Computed values

[r2SCAN+U] Sr3CoIrO6 [No. 15]: dE_g/dP = 2.8 meV/GPa, calculated ∂Eg/∂(ln V) = -0.33 eV, calculated logarithmic volume derivative of the minimum direct bandgap = -0.25 eV, logarithmic derivative of the magnetic moment with respect to volume = 0.00, bulk modulus (K) = 118 GPa
[r²SCAN] CuVF6 [P-1]: dE_g/dP = -25.2 meV/GPa, calculated ∂Eg/∂(ln V) = 0.62 eV, calculated logarithmic volume derivative of the minimum direct bandgap = 0.56 eV, logarithmic derivative of the magnetic moment with respect to volume = -0.07, bulk modulus (K) = 24.4 GPa
[r2SCAN+U] K2MnF4 [I4/mmm]: dE_g/dP = 27.6 meV/GPa, calculated ∂Eg/∂(ln V) = -1.34 eV, calculated logarithmic volume derivative of the minimum direct bandgap = -1.38 eV, logarithmic derivative of the magnetic moment with respect to volume = 0.05, bulk modulus (K) = 48.6 GPa
[r²SCAN] ordered BeSn0.5Si0.5As2 [No. 82]: dE_g/dP = -15.1 meV/GPa, calculated ∂Eg/∂(ln V) = 1.13 eV, calculated logarithmic volume derivative of the minimum direct bandgap = 1.55 eV, bulk modulus (K) = 74.9 GPa
[r2SCAN+rVV10] C6H12O14P2Zn [No. 2]: dE_g/dP = -119 meV/GPa, calculated ∂Eg/∂(ln V) = 2.95 eV, calculated logarithmic volume derivative of the minimum direct bandgap = 2.82 eV, bulk modulus (K) = 24.8 GPa